Crystal	Symmetry	System	Theory	Result
BiSbTe3	P2/m	Sb 3d5/2 level	DFT-HSE06	binding energy E_B (E_VBM = 0) 526.01 eV
chalcopyrite CdGeP2	I-42d	Ge 3d core level, reference: germanium, in space group 227	DFT-r2SCAN	binding energy E_B (E_VBM = 0) 29.67 eV; core-level shift 0.31 eV; initial-state CLS 0.17 eV; relaxation contribution to the binding energy shift 0.14 eV
O3SnSr	Imma	O 1s level, reference: IrO2, in space group 136	DFT-r2SCAN	binding energy E_B (E_VBM = 0) 527.95 eV; core-level shift -2.05 eV; initial-state CLS -3.72 eV; relaxation contribution to the binding energy shift 1.67 eV
stannite-type Cu2MnS4Sn	-	Cu 2p3/2 level	DFT-HSE06	binding energy E_B (E_VBM = 0) 929.39 eV
Al3CuP2Se2	P-4m2	Cu 2p level, reference: copper, in space group 225	DFT-r2SCAN	binding energy E_B (E_VBM = 0) 932.23 eV; core-level shift -0.47 eV; initial-state CLS -1.70 eV; relaxation contribution to the binding energy shift 1.23 eV
Bi2Ga4O9	Pbam	Bi 4f7/2 core level	DFT-HSE06	binding energy E_B (E_VBM = 0) 155.21 eV
BN	Fmm2	N 1s level, reference: TiN, in space group 225	DFT-r2SCAN	binding energy E_B (E_VBM = 0) 396.57 eV; core-level shift -0.60 eV; initial-state CLS -2.82 eV; relaxation contribution to the binding energy shift 2.22 eV
BaFe2S3	Pm	Ba 3d level, reference: barium, in space group 229	DFT-r2SCAN	binding energy E_B (E_VBM = 0) 780.47 eV; core-level shift -0.03 eV; initial-state CLS -1.34 eV; relaxation contribution to the binding energy shift 1.31 eV
Zn4B6O12S	I-43m	S 2p3/2 core level	DFT-HSE06	binding energy E_B (E_VBM = 0) 159.61 eV
Ba2Sn3O8	C2/m	Sn 3d core level, reference: white tin, in space group 141	DFT-r2SCAN	binding energy E_B (E_VBM = 0) 484.47 eV; core-level shift -0.43 eV; initial-state CLS -2.33 eV; relaxation contribution to the binding energy shift 1.90 eV
AgAlMg2Se4	I-42m	Al 2p3/2 level	DFT-HSE06	binding energy E_B (E_VBM = 0) 72.86 eV
O4SiZn2	I-42d	Zn 2p3/2 level	DFT-HSE06	binding energy E_B (E_VBM = 0) 1016.30 eV